When beryllium phosphide (Be$_3$P$_2$) (P2$_1$3, no. 198) (carriers: electrons) is calculated with PBEsol, with HSE06's band energies, the electron mobility from full matrix elements, along the best axis is 21 cm²/(V s), the weighted electron mobility, the mobility times the density-of-states mass to the power 3/2 is 280 cm²/(V s), the momentum relaxation time of electrons is 9 fs, the size of the Seebeck coefficient with 10¹⁸ electrons per cm³, by that model is 650 μV/K, the acoustic phonons' share of the electrons' resistance, to the nearest 5% is 20 % and the electrons' density-of-states mass on HSE06's bands is 5.60 mₑ.